- SrMgVO₅ (P2₁2₁2₁, no. 19): r²SCAN+U (remark: the magnetic order is undecided) magnetic moment 1.00 μB/formula unit